Calculated properties

| crystal | symmetry | functional | onset of direct absorption at 1 per μm [eV] | calculated onset above band gap [eV] | onset of direct absorption at 10 per μm [eV] | direct absorption at 589 nm [per μm] | efficiency of an ideal solar cell 0.5 μm thick by direct absorption [%] |
|---|---|---|---|---|---|---|---|
| C4H16Cl4N2O2Pd | P21/c, no. 14 | r2SCAN+rVV10 shifted to the HSE06 gap | 3.65 | 0.08 | 3.89 | 0.00 | 0.6 |
| Ba3GdScS6 | R-3c | r2SCAN+rVV10 shifted to the HSE06 gap | 2.94 | 0.08 | 3.24 | 0.00 | 5.1 |